At the derived from r2SCAN and from the RPA on formation and cohesion (on r2SCAN's orbitals) level, strontium nickel fluoride (SrNiF6) (R-3) shows an excess of the RPA's formation energy over the functional's of 0.21 eV per atom. According to derived from r2SCAN and from the RPA on formation and cohesion (on r2SCAN's orbitals), orthorhombic LaGaO3 has an excess of the RPA's formation energy over the functional's of 0.01 eV per atom.